Calculated properties

We ran DFT-r2SCAN on Hf<sub>6</sub>Si<sub>2</sub>B (P-62m, No. 189) and found that its reflectivity for light of wavelength 450 nm is 50 %, its reflectivity for light of wavelength 550 nm is 58 %, its reflectivity for light of wavelength 633 nm is 57 % and its reflectivity for light of wavelength 650 nm is 56 %.